First-principles data

We ran RPBE against the same mixture on AcNiSb (space group P6<sub>3</sub>/mmc) (compare: mixture) and found that its ΔE<sub>RPBE</sub> vs. competing-phase mixture is 19 meV atom⁻¹.

When hexagonal Ni2In (space group P63/mmc) (compare: mixture) is calculated with RPBE against the same mixture, the ΔE<sub>RPBE</sub> vs. competing-phase mixture is 112 meV atom⁻¹.